Within HSE06 hybrid DFT, cubic Ba2MgPdH6 (Fm-3m, #225) is found to have a cell volume V of 538.0 Å³ and a number of atoms in the cell of 40.

monoclinic Rb2NaZn2H5C4O14 (P2_1/c, #14) was studied in r2SCAN+rVV10, where its cell volume V equals 607.0 Å³, its number of atoms in the cell equals 56 and its volume per atom equals 10.84 Å³.

TiTaPt2 (Cmmm) was studied in r2SCAN meta-GGA, where its cell volume V (Z = 2) equals 126.1 Å³.

cubic Au3VSe4 (P-43m, #215) was studied in HSE06 hybrid DFT, where its cell volume V equals 222.1 Å³ and its number of atoms in the cell equals 8.

FrRbHfF6 (F-43m) was studied in r2SCAN meta-GGA, where its cell volume V equals 770.4 Å³ and its number of atoms in the cell equals 36.

Within PET-OMat-S (machine-learned potential), orthorhombic Mo2RhNi (Pmmm, #47) is found to have a cell volume V of 55.91 Å³ and a number of formula units Z of 1.

Within GGA-PBEsol, tetragonal GaAl4Sb5 (I-4, #82) is found to have a cell volume V of 581.1 Å³ and a number of formula units Z of 2.

Co2SSe (P-6m2) was studied in r2SCAN meta-GGA, where its cell volume V equals 53.44 Å³, its number of formula units Z equals 1 and its volume per atom equals 13.36 Å³.

orthorhombic AuSc7Hf16N16 (Fmmm, #69) was studied in r2SCAN meta-GGA, where its cell volume V (Z = 4) equals 2259 Å³.

Within r2SCAN meta-GGA, trigonal BaCu2GeS4 (P3_121, #152) is found to have a cell volume V (24 atoms) of 519.1 Å³.

Within GGA-PBEsol, rhombohedral CuTaO3 (R-3c, #167) is found to have a cell volume V (hexagonal axes) of 327.5 Å³ and a number of formula units Z of 6.

rhombohedral CuNbO3 (R-3, #148) was studied in MACE-MPA-0 (machine-learned potential), where its cell volume V (hexagonal axes, 30 atoms) equals 359.4 Å³.

Within r2SCAN+rVV10, rhombohedral TiZrVSe6 (R3, #146) is found to have a cell volume V (hexagonal axes, 27 atoms) of 612.4 Å³ and a volume per atom of 22.68 Å³.

tetragonal MgPt2Ga (P4/mmm, #123) was studied in HSE06 hybrid DFT, where its cell volume V equals 59.67 Å³, its number of atoms in the cell equals 4 and its volume per atom equals 14.92 Å³.

PdNiIn3 (P3m1) was studied in r2SCAN meta-GGA, where its cell volume V (Z = 1) equals 94.02 Å³.

monoclinic (CH3NH3)2NaRuBr6 (C2/m, #12) was studied in r2SCAN+rVV10, where its cell volume V equals 664.3 Å³ and its number of formula units Z equals 2.

Within WC, orthorhombic titanium orthosilicate (TiSiO4) (Cmmm, #65) is found to have a cell volume V (12 atoms) of 110.0 Å³ and a volume per atom of 9.169 Å³.

α-pentatantalum trisilicide was studied in PET-OMat-S (machine-learned potential), where its cell volume V (32 atoms) equals 513.0 Å³.

triclinic RhHf7V7W5O48 (P1, #1) was studied in r2SCAN meta-GGA, where its cell volume V (68 atoms) equals 1176 Å³.

rhombohedral MgZrAs2 (R-3m, #166) was studied in r2SCAN meta-GGA, where its cell volume V (hexagonal axes, 12 atoms) equals 250.1 Å³.

orthorhombic Ca2Pd4SiGeSb2 (Amm2, #38) was studied in BEEF-vdW, where its cell volume V equals 425.1 Å³ and its number of formula units Z equals 2.

monoclinic GeSi3 (P2_1/m, #11) was studied in WC, where its cell volume V (8 atoms) equals 165.7 Å³.

Within DFT-LDA, rhombohedral Pb7S2SeTe4 (R3m, #160) is found to have a cell volume V (hexagonal axes) of 1218 Å³ and a number of formula units Z of 3.

Within r2SCAN meta-GGA, trigonal Pr2N (P-3m1, #164) is found to have a cell volume V of 76.38 Å³ and a number of formula units Z of 1.